First-principles data

At the r2SCAN shifted to the HSE06 gap level, CaGd2O4 in Fd-3m shows a photon energy hν at the 10 per micron onset of direct absorption of 5.81 eV, a coefficient of direct absorption for 589 nm light of 0.00 per μm and an ideal PCE at 0.5 μm absorber thickness (direct transitions only) of 0.0 %. At the r2SCAN shifted to the HSE06 gap level, zinc-blende beryllium telluride shows a photon energy hν at the 10 per micron onset of direct absorption of 4.55 eV, a coefficient of direct absorption for 589 nm light of 0.00 per μm and an ideal PCE at 0.5 μm absorber thickness (direct transitions only) of 0.0 %. According to r2SCAN shifted to the HSE06 gap, Ba2CaSeO6 in Fm-3m has a photon energy hν at the 10 per micron onset of direct absorption of 5.64 eV, a coefficient of direct absorption for 589 nm light of 0.00 per μm and an ideal PCE at 0.5 μm absorber thickness (direct transitions only) of 0.0 %. At the r2SCAN shifted to the HSE06 gap level, trimagnesium dinitride in Ia$\bar{3}$ shows a photon energy hν at the 10 per micron onset of direct absorption of 3.65 eV, a coefficient of direct absorption for 589 nm light of 0.00 per μm and an ideal PCE at 0.5 μm absorber thickness (direct transitions only) of 7.6 %. According to r2SCAN+rVV10 shifted to the HSE06 gap, RbAs$_2$Cl$_8$ in C2/m has a photon energy hν at the 10 per micron onset of direct absorption of 1.64 eV and an ideal PCE at 0.5 μm absorber thickness (direct transitions only) of 21.4 %. According to r2SCAN+rVV10 shifted to the HSE06 gap, C$_5$H$_9$N$_2$NaO$_6$ in P$\bar{1}$ has a photon energy hν at the 10 per micron onset of direct absorption of 3.24 eV, a coefficient of direct absorption for 589 nm light of 0.00 per μm and an ideal PCE at 0.5 μm absorber thickness (direct transitions only) of 3.6 %. According to r2SCAN+U shifted to the HSE06 gap, Rb$_2$GaVF$_6$ in R$\bar{3}$m has a photon energy hν at the 10 per micron onset of direct absorption of 6.11 eV, a coefficient of direct absorption for 589 nm light of 0.00 per μm and an ideal PCE at 0.5 μm absorber thickness (direct transitions only) of 0.1 %. At the r2SCAN+rVV10 shifted to the HSE06 gap level, BiZrCl2 in P-1 shows a photon energy hν at the 10 per micron onset of direct absorption of 1.38 eV and an ideal PCE at 0.5 μm absorber thickness (direct transitions only) of 22.8 %. According to r2SCAN shifted to the HSE06 gap with spin–orbit coupling, K$_2$NaIrH$_6$ in Fm$\bar{3}$m has a photon energy hν at the 10 per micron onset of direct absorption of 5.27 eV, a coefficient of direct absorption for 589 nm light of 0.00 per μm and an ideal PCE at 0.5 μm absorber thickness (direct transitions only) of 0.0 %. At the r2SCAN shifted to the HSE06 gap level, LiRa2ReO6 in Fm-3m shows a photon energy hν at the 10 per micron onset of direct absorption of 3.85 eV, a coefficient of direct absorption for 589 nm light of 0.00 per μm and an ideal PCE at 0.5 μm absorber thickness (direct transitions only) of 0.9 %. According to r2SCAN shifted to the HSE06 gap, Am2Hf2O7 in Fd-3m has a photon energy hν at the 10 per micron onset of direct absorption of 3.25 eV, a coefficient of direct absorption for 589 nm light of 0.00 per μm and an ideal PCE at 0.5 μm absorber thickness (direct transitions only) of 3.3 %. According to r2SCAN shifted to the HSE06 gap, Mg$_4$B$_6$O$_{12}$Se in I$\bar{4}$3m has a photon energy hν at the 10 per micron onset of direct absorption of 7.49 eV, a coefficient of direct absorption for 589 nm light of 0.00 per μm and an ideal PCE at 0.5 μm absorber thickness (direct transitions only) of 0.0 %.